Sc2Se2S [R-3m]; HSE06 hybrid DFT; calculated minimum direct band gap 2.69 eV
K2CuRhBr6 [No. 225]; HSE06 hybrid DFT; calculated minimum direct band gap 1.46 eV; calculated E_gap with SO coupling 0.96 eV
AgHfTeO6 [No. 15]; HSE06 hybrid DFT; calculated minimum direct band gap 2.02 eV; calculated E_gap with SO coupling 1.93 eV
EuMgF4 [No. 63]; HSE06 hybrid DFT; calculated minimum direct band gap 3.16 eV
NiScON [No. 123]; HSE06 hybrid DFT; calculated minimum direct band gap 2.08 eV
RbNiCr2O8 [No. 147]; HSE06 hybrid DFT; calculated minimum direct band gap 2.00 eV
LaRh3O6 [Cmcm]; HSE06 hybrid DFT; calculated minimum direct band gap 3.39 eV
RbTlCeCl6 [No. 163]; r2SCAN+rVV10; calculated minimum direct band gap 1.25 eV; calculated E_gap with SO coupling 1.16 eV